r2SCAN gives the (10-11) surface plane of K3Nb3O6(BO3)2 (P-62m, #189) (half a layer of NbO termination above K, from the bulk band edges) a VBM depth below vacuum of 5.72 eV.
r2SCAN predicts that alpha-Na2PtO3 has a calculated SOC-corrected minimum direct gap of 1.99 eV.
r2SCAN gives CuScSe2 (C2/m) a Cu-site Vzz of -2.23 ×10²¹ V/m², a Cu-site field-gradient asymmetry parameter of 0.35, a magnitude of CQ(Cu) of 11.9 MHz and a highest nuclear quadrupole resonance frequency of copper of 6.05 MHz.
r2SCAN gives YZnSi (P-6m2, #187) an Y-site Vzz of 1.37 ×10²¹ V/m², an Y-site field-gradient asymmetry parameter of 0.00, a Zn-site Vzz of 2.35 ×10²¹ V/m², a Zn-site field-gradient asymmetry parameter of 0.00, a magnitude of CQ(Zn) of 6.94 MHz and a highest nuclear quadrupole resonance frequency of zinc of 2.08 MHz.
r2SCAN gives YAg2Al2 (I4/mmm, #139) a real part of the relative permittivity at 633 nm of -7.1 and an imaginary relative permittivity (2nk) at 633 nm of 7.6.
r²SCANh+SOC gives SrPtTeO6 (P312, #149) (-3% biaxial strain parallel to (0001)) a calculated minimum direct band gap of 3.925 eV.
HSE06 gives Ca2NbO3N (Cmc21) a high-frequency dielectric constant of 4.19, a refractive index of 2.05, an optical anisotropy Δn of 0.195, a reflectivity below the band gap of 0.118 and an αel of 12.2 Å³ per formula unit.
r²SCAN+U gives the (110) surface plane of MnSnF4 (Cmc2_1, #36) a surface formation energy of 0.29 J/m^2.
HSE06 gives the (001) surface of Sr4GaBi (C2/c) (12.3 Å film) a calculated Eg of 0.18 eV.
r2SCAN predicts that Ag2HfS3 (Cmce, #64) has an energy above hull (E_hull) of 7 meV per atom, a crystal binding energy relative to isolated atoms of 4.45 eV atom⁻¹, a density of 6.68 g/cm^3 and a ΔHf (incl. SOC) of -0.954 eV atom⁻¹.
PBEsol gives GeNb2SiSb2 (P-4m2) a lowest zone-center optical phonon frequency (negative if imaginary) of 104.8 cm^-1, a phonon-limited basal-plane resistivity at 300 K of 21.00 uOhm cm, a phonon contribution to the c-axis resistivity at 300 K of 26.72 uOhm cm, an electron-phonon mass enhancement parameter λ of 0.106 and an electronic mean free path ℓ at 300 K of 19.65 nm.
r2SCAN gives the (110) surface of fcc Fe (Fm-3m) (ending in Fe over Fe) a displacement of surface iron atoms away from the middle of the slab of -0.07 Å.